DFT results

| Crystal | Space group | Case | Functional | Remark | Result |
|---|---|---|---|---|---|
| Nb2Rh4Zn3 | C2/m | - | DFT-r2SCAN | - | second-order elastic constant C44 95.4 GPa; second-order elastic constant C55 60.4 GPa; second-order elastic constant C66 99.5 GPa; second-order elastic constant C15 24.8 GPa; second-order elastic constant C25 -10.1 GPa; second-order elastic constant C35 -39.8 GPa |
| ordered Ga1.5Al0.5NP | P3m1 | [11-20] axis strained uniaxially by +0.75% | vdW-DF-C09 | - | DOS near EF (about ±0.2 eV) 0.089 states/eV per atom |
| Th2CCl3 | C2/m | - | r²SCAN + spin-orbit coupling | - | r2SCAN band gap with spin-orbit coupling 0.46 eV |
| KNb0.75Ta0.25O3/KSb0.5Ta0.5O3 interface, strained to KSb0.5Ta0.5O3 (001) | - | - | a dielectric-dependent hybrid + spin-orbit coupling | - | valence band offset Ev(first layer) − Ev(second layer) 0.497 eV; computed band gap Eg of the first layer 3.042 eV; computed band gap Eg of the second layer 5.050 eV |
| silver tellurite (Ag2TeO3) | P2_1/c | Sb at the Te position (SbTe) | DD-RSH-CAM | further charges may be stable | (0/-) charge transition level above the VBM 1.17 eV; (0/-) charge transition level below the CBM 2.88 eV |
| Ir4Mg | I4/m | - | DFT-r2SCAN | - | density of electronic states at εF 0.56 per eV per atom |
| Al5Ru6P | C2/m | Ga at the Al position (GaAl) (site 2 of 3), 1 out of 10 | rSCAN | doubtful: it includes the strain energy of another functional's geometry | substitutional energy 0.87 eV |
| Ir2LaB2 | Fddd | - | DFT-r2SCAN | - | B quadrupolar coupling magnitude 1.12 MHz; highest NQR transition frequency for B 0.636 MHz |